| crystal | case | theory | r²SCAN+U-based G₀W₀ offset of the lowest unoccupied d level above the conduction band edge [eV] |
|---|---|---|---|
| ferberite (FeWO4) | start: r²SCAN+U | spin-polarised G0W0 from r2SCAN+U | 0.00 |